{"compound": "monoclinic MoF5", "space_group": "C2/m, no. 12", "method": "SCAN", "total spin moment [μB per formula unit]": 0.00}
{"compound": "tetragonal Ba2Sb", "space_group": "I4/mmm, no. 139", "method": "PBE", "net moment [μB/formula unit]": 0.7}
{"compound": "orthorhombic NaAuSb2", "space_group": "Pna21, no. 33", "method": "HSE06", "M_tot [μB per formula unit]": 0.00}
{"compound": "trigonal Zn6Al10B", "space_group": "P-3m1, no. 164", "method": "r²SCAN", "net moment [μB/formula unit]": 0.00}
{"compound": "A-site-ordered perovskite CaCu3Ti4O12", "method": "WC", "net moment [μB/formula unit]": 0.00}
{"compound": "monoclinic CaHf4Ge4", "space_group": "P21/c, no. 14", "method": "r²SCAN", "net moment [μB/formula unit]": 0.00}
{"compound": "monoclinic Ca7N10", "space_group": "C2/m, no. 12", "method": "r²SCAN", "magnetic moment [μB/formula unit]": 0.00}
{"compound": "tetragonal FeSbO4", "space_group": "I41md, no. 109", "method": "r2SCAN+rVV10", "magnetic moment per formula unit [μB]": 0.00}
{"compound": "tetragonal Ca4Tb2Pb2CO", "space_group": "P4/mmm, no. 123", "method": "r²SCAN", "remark": "4f moments left out", "total magnetic moment per formula unit [μB]": 0.00}
{"compound": "trigonal Si36B2C33O", "space_group": "P31m, no. 157", "method": "r²SCAN", "total spin moment [μB/formula unit]": 0.00}
{"compound": "monoclinic MnSiF7", "space_group": "P21, no. 4", "method": "r2SCAN+U+rVV10", "total magnetic moment per formula unit [μB]": 0.00}
{"compound": "RhCu2", "space_group": "P-62m", "method": "r2SCAN+rVV10", "remark": "another spin order may be lower", "net magnetic moment [μB per formula unit]": 0.52}